{"compound": "TlGeTe3", "space_group": "P21/m", "method": "PET-OMat-S (machine-learned potential)", "unit cell volume [Å³]": 318.2, "number of atoms in the cell": 10, "volume per atom [Å³]": 31.82}
{"compound": "InGa5As6", "space_group": "Cm", "method": "DFT-PBE", "unit cell volume (24 atoms) [Å³]": 596.8}
{"compound": "TiNH", "space_group": "F-43m", "method": "DFT-PBEsol", "unit cell volume [Å³]": 99.46, "number of atoms in the cell": 12}
{"compound": "Sb2Sn2O7", "space_group": "Fd-3m", "method": "DFT-r2SCAN", "unit cell volume [Å³]": 1165, "number of atoms in the cell": 88}